Calculated properties

| Formula | Space group | System | Theory | Result | experimental value |
|---|---|---|---|---|---|
| LaPuCl6 | P-6 | - | r²SCAN+rVV10 | effective valence band density of states (300 K) 1.3e+21 cm^-3; splitting between the top valence band and the next same-spin band 0.11 eV; magnitude of the VBM offset between spin channels 1.82 eV | - |
| Mn3CoP2 | Pmc21 | - | r²SCAN | shear modulus 106 GPa; elastic modulus 263 GPa; transverse contraction ratio 0.24; volumetric mass density 6.70 g/cm3; incompressibility K 165 GPa; universal anisotropy factor AU 0.11 | - |
| 6H-ZnS | P63mc | holes | r²SCAN + SOC | absolute Seebeck coefficient S(T = 300 K) at doping level N = 1e+19 cm⁻³ 361 μV K⁻¹; absolute Seebeck coefficient S(T = 300 K) at doping level N = 1e+20 cm⁻³ 180 μV K⁻¹; absolute Seebeck coefficient S(T = 300 K) at doping level N = 1e+21 cm⁻³ 62 μV K⁻¹ | - |
| gallium(III) antimonide | - | interstitial Mn (Mn_i) diffusion, 1+ charge state, unpaired electrons: 4 | r²SCAN | three-dimensional diffusion barrier 0.19 eV | - |
| K3Tl3SrI8 | R-3m | - | r²SCAN+rVV10 | average QTAIM atomic volume of K 22.9 Å³; average QTAIM atomic volume of Tl 34.1 Å³; average QTAIM atomic volume of Sr 20.6 Å³; average QTAIM atomic volume of I 56.7 Å³ | - |
| YAlO3 | Pnma | - | rVV10 | incompressibility 190 GPa | bulk modulus 192 GPa |
| ZnIr2S4 | Fd-3m | - | r²SCAN | n(Zn 3d) per atom summed over filled states 10; DOS-weighted average of E − E_VBM over occupied Zn 3d states -7.24 eV; n(Ir 5d) per atom summed over filled states 7.6; DOS-weighted average of E − E_VBM over occupied Ir 5d states -2.78 eV; n(S 3p) per atom summed over filled states 4.6; DOS-weighted average of E − E_VBM over occupied S 3p states -4.29 eV | - |
| Hf2Ni2Rh4C | I4/mmm | - | r²SCAN | 400–700 nm absorption cross section per volume of a sphere in water in the small-particle limit 9.3 μm²/μm³; 700–1350 nm absorption cross section per volume of a sphere in water in the small-particle limit 2.8 μm²/μm³ | - |
| Sn3GeO8 | C2/m | - | r²SCAN | lowest optical phonon frequency at Γ (imaginary shown as negative) 124.6 cm⁻¹; orientation-averaged phonon thermal conductivity at 300 K 26.60 W/(m K); isotropic average of the lattice thermal conductivity tensor at 300 K in the absence of isotopic disorder 27.66 W/(m K) | - |
| BiRu2O7 | I212121 | - | r²SCAN+DMFT at 600 K, paramagnetic | largest equal-time local moment along one axis in DMFT 1.85 μB; DMFT gap in the paramagnetic phase 0.0 eV | - |
| LaY7O12 | C2/c | Mg substituting for Y (Mg_Y), 4b site (0, 0.5, 0), under growth conditions most favorable to the defect | r²SCAN with HSE06 band edges | ΔEf(q = +1) with the Fermi energy at the VBM 1.84 eV; ΔEf(q = 0) with the Fermi energy at the VBM 2.35 eV; ΔEf(q = -1) with the Fermi energy at the VBM 3.50 eV | - |
| MgGa2SiN4 | I-42m | P on Si's site, in the growth that favours it most | r²SCAN with HSE06 band edges | ΔEf(q = +1) with the Fermi energy at the VBM -2.42 eV; ΔEf(q = 0) with the Fermi energy at the VBM 1.73 eV | - |